{"formula": "Pd2PtGe4", "sg": "P-1, No. 2", "xc": "PBEsol", "cell volume V (7 atoms) [Å³]": 117.3}
{"formula": "Cu4Ga", "sg": "I4/m", "xc": "r2SCAN", "unit cell volume [Å³]": 119.8, "number of formula units Z": 2, "volume per atom [Å³]": 11.98}